DFT results

Mg3Nb2O8 [Cmce, orthorhombic], self-trapped electron polaron by r²SCAN => self-trapping energy 0.91 eV, level position below the CBM 2.05 eV, lattice deformation energy 1.14 eV, hopping activation energy E_a 0.33 eV